{"formula": "CuGa2Te4", "sg": "P-42m", "xc": "LDA", "density of states within about 0.2 eV of the Fermi level [states/eV per atom]": 0.498}
{"formula": "orthorhombic BaCaCuF6", "sg": "No. 74", "xc": "r2SCAN", "bulk over shear modulus": 4.09, "longitudinal sound speed [km/s]": 4.66, "transverse sound speed [km/s]": 2.00, "mean sound speed [km/s]": 2.26, "Debye temperature [K]": 275, "minimum lattice thermal conductivity [W/(m K)]": 0.80}
{"formula": "rhombohedral CdGaPS", "sg": "No. 160", "xc": "r2SCAN", "powder d [pm/V]": 27.0, "largest d with pump and harmonic polarised alike [pm/V]": 41.8, "Miller ratio [pm/V]": 0.099}
{"formula": "tetragonal Sr3Fe2RuO9", "sg": "No. 123", "xc": "r2SCAN+U", "formation energy [eV per atom]": -2.23}
{"formula": "monoclinic In2PAs", "sg": "No. 11", "xc": "LDA", "lowest optical phonon at the zone centre (negative if imaginary) [cm⁻¹]": 38.15}
{"formula": "Fm-3m Ni(100) on P4/nmm PrSF(001)", "xc": "r2SCAN+rVV10", "shortest distance across [Å]": 2.23, "interface dipole [eV]": 0.19}
{"formula": "LuMoO4", "sg": "P-1", "xc": "r2SCAN", "density [g/cm³]": 7.37, "energy above competing phases [meV/atom]": 70, "cohesive energy [eV/atom]": 6.35}
{"formula": "orthorhombic germanium monosulfide", "case": "[010], [001] shear strain component = +5.4%", "xc": "rev-vdW-DF2", "remark": "doubtful", "extinction coefficient at 589 nm": 1.053}
{"formula": "tetragonal La2Ir4ZnAs3", "sg": "No. 115", "case": "iridium-193 Mössbauer spectra", "xc": "r2SCAN", "mean isomer shift against Ir metal [mm/s]": -0.42}
{"formula": "a-Si0.73Mg0.27O0.342N0.925", "xc": "r2SCAN+rVV10", "remark": "a learned potential made the glass", "electronic dielectric constant": 3.66, "static dielectric constant": 9.61}
{"formula": "orthorhombic Ta6Mn5Co", "sg": "No. 71", "xc": "r2SCAN", "nearest neighbours (Ta–Mn) [Å]": 2.63, "nearest neighbours (Ta–Co) [Å]": 2.65}
{"formula": "tetragonal TaPd6In", "sg": "No. 123", "xc": "PBEsol", "volume [Å³ per atom]": 15.3}
{"formula": "K2NiRh3F12", "sg": "R-3m", "xc": "r2SCAN+U", "states at the Fermi level [per eV per atom]": 0.25}
{"formula": "cubic IrIn16Sb16", "sg": "No. 217", "xc": "r2SCAN+rVV10", "density [g/cm³]": 5.94, "cohesive energy [eV/atom]": 2.95}
{"formula": "LaMg3Ag2", "sg": "P6/mmm", "case": "(30-31) surface", "xc": "the study of a molecule's splitting in DFT (r2SCAN, on a path from the gas that only a learned potential relaxed)", "remark": "on (30−31)", "barrier to splitting gaseous H2 in r2SCAN [eV]": 0}
{"formula": "tetragonal Ag2ZnGeTe4", "sg": "No. 82", "xc": "r2SCAN", "bulk modulus [GPa]": 46}
{"formula": "orthorhombic Ca3Ni4As4", "sg": "No. 71", "case": "(001) surface plane, slab: large", "xc": "RPBE", "adsorption energy of C by RPBE [eV]": 3.085}
{"formula": "tetragonal CaAg2S2", "sg": "No. 141", "case": "(110) surface plane", "xc": "r2SCAN", "surface energy [J/m²]": 0.54}
{"formula": "rhombohedral Ga5N2P2Sb", "sg": "No. 160", "case": "(11-20) surface plane, 7.3 Å slab", "xc": "HISS+SOC", "calculated band gap [eV]": 0.85}
{"formula": "orthorhombic Pd2AuGa", "sg": "No. 69", "xc": "r2SCAN", "formation energy [eV per atom]": -0.45}
{"formula": "triclinic potassium dimolybdate", "sg": "No. 2", "xc": "r2SCAN", "mean on site force constant (K) [N/m]": 39, "mean on site force constant (Mo) [N/m]": 870, "mean on site force constant (O) [N/m]": 257}
{"formula": "Y3Cu3Sb4", "sg": "I-43d", "case": "at 300 K", "xc": "r2SCAN", "cubic forces at classical thermal displacements percent of harmonic": 18, "four phonon percent of heat carrying phonons scattering": 6, "tunnelling percent of conductivity": 9}
{"formula": "Pt3Ag4", "sg": "R3", "case": "neutral N interstitial, 28-atom cell, Ag-rich", "xc": "LDA", "remark": "doubtful: it includes the strain energy of another functional's geometry", "formation energy [eV]": 1.03}
{"formula": "InTeS", "sg": "Cmcm", "case": "at 3 GPa", "xc": "HSE06", "remark": "doubtful: the k-points may have missed a band edge, or a crossing of bands", "density of states within about 0.2 eV of the Fermi level [states/eV per atom]": 0.041}